Simulation summary

Crystal & Space group & System & Method & Remark & net spin magnetic moment m$_{s}$ at defect charge +1 [μ_B] \\
\hline
polar orthorhombic hafnium dioxide & No. 29 & H–vacancy defect pair (H$_{i}$–V$_{O}$) & hybrid DFT (HSE06) & the atom fills the vacancy & 0 \\